Within r2SCAN+rVV10, orthorhombic TaCs5O4Cl2 in Amm2 is found to have a volume of the unit cell of 702.0 Å³ and a number of atoms in the cell of 24.
perovskite KCoF3 in Pm-3m was studied in BLYP, where its cell volume (Z = 1) equals 71.70 Å³ and its volume per atom equals 14.34 Å³.
Within optB86b-vdW, B2 ZnNi is found to have a cell volume V of 23.60 Å³ and a number of formula units Z of 1.
Within DFT (r2SCAN), tetragonal Zn4PdCa2Ge3 in P-4m2 is found to have a unit cell volume of 185.7 Å³ and a number of atoms in the cell of 10.
beta-Th was studied in DFT (LDA), where its unit cell volume (2 atoms) equals 60.22 Å³ and its volume per atom equals 30.11 Å³.
orthorhombic Zn3Pd4Mn in Pmmm was studied in HISS, where its volume of the unit cell (8 atoms) equals 115.7 Å³ and its volume per atom equals 14.47 Å³.
Within DFT (r2SCAN), CoSn-type TlPt is found to have a unit cell volume of 131.6 Å³ and a number of atoms in the cell of 6.
Within SevenNet-l3i5 (machine-learned potential), rhombohedral Mg2GeZnO4 in R3m is found to have a unit cell volume (hexagonal axes) of 254.9 Å³ and a number of atoms in the cell of 24.